NpO$_3$F (Cmcm, #63) was studied in r2SCAN+rVV10, where its unit cell volume equals 292.0 Å³ and its number of formula units Z equals 4.
Within B3LYP, K23In(CN2)12 (P1) is found to have a unit cell volume of 1135 Å³ and a number of atoms in the cell of 60.
Within PET-OMat-S (machine-learned potential), W$_5$MoAlNi (Pmm2, #25) is found to have a unit cell volume of 122.4 Å³, a number of atoms in the cell of 8 and a volume per atom of 15.29 Å³.
SbAs (R3m) was studied in r2SCAN meta-GGA, where its unit cell volume (hexagonal axes) equals 160.4 Å³ and its number of formula units Z equals 3.
Within MACE-MPA-0 (machine-learned potential), tungsten disilicide (P6/mmm, #191) is found to have a unit cell volume (Z = 1) of 41.30 Å³ and a volume per atom of 13.77 Å³.
CsCoSbCl$_6$ (P312, #149) was studied in r2SCAN+U+rVV10, where its unit cell volume equals 293.8 Å³ and its number of formula units Z equals 1.
Within DFT (PBEsol), LaCuO$_2$ (P6$_3$/mmc, #194) is found to have a unit cell volume (Z = 2) of 141.4 Å³.
ordered Hf$_{0.5}$Zr$_{0.5}$Se$_{1.5}$Te$_{0.5}$ (P3m1, #156) was studied in r2SCAN+D3(BJ), where its unit cell volume (6 atoms) equals 160.2 Å³.
GdCdCrS4 (Imma) was studied in DFT (PBE), where its unit cell volume equals 639.0 Å³ and its number of formula units Z equals 4.
Mg$_2$Zn$_5$STe$_6$ (R3m, #160) was studied in r2SCAN meta-GGA, where its unit cell volume (hexagonal axes) equals 1200 Å³ and its number of atoms in the cell equals 42.
TaWRu (Amm2, #38) was studied in DFT (PBEsol), where its unit cell volume (Z = 4) equals 187.1 Å³.
Within SevenNet-l3i5 (machine-learned potential), rock-salt BaS (Fm-3m) is found to have a unit cell volume of 269.2 Å³ and a number of formula units Z of 4.
Within PBE0, GdPt (Pnma, #62) is found to have a unit cell volume of 182.2 Å³ and a number of formula units Z of 4.
KRbO8I2 (R-3m) was studied in MACE-MPA-0 (machine-learned potential), where its unit cell volume (hexagonal axes) equals 859.6 Å³ and its number of formula units Z equals 3.
ZrSiC$_2$ (P6$_3$mc, #186) was studied in DFT (PBE), where its unit cell volume (Z = 2) equals 107.4 Å³.
Within MACE-MPA-0 (machine-learned potential), Nb$_3$Ni$_8$ (C2/m, #12) is found to have a unit cell volume of 281.0 Å³ and a number of formula units Z of 2.